Calculated properties

- Sr2GeMnO6 (P-3m1): PBEsol (remark: not the ground state) volume of the conventional unit cell (10 atoms) 123.6 Å³, volume per atom 12.36 Å³
- MgCd2HgSe4 (Pmm2): PBE volume of the conventional unit cell 234.3 Å³, number of formula units Z 1
- Ti2ZnN (Cmcm): r2SCAN volume of the conventional unit cell 201.3 Å³, number of atoms in the cell 16
- HgSi2S5 (I-4): PBE volume of the conventional unit cell 1452 Å³, number of atoms in the cell 32, volume per atom 45.38 Å³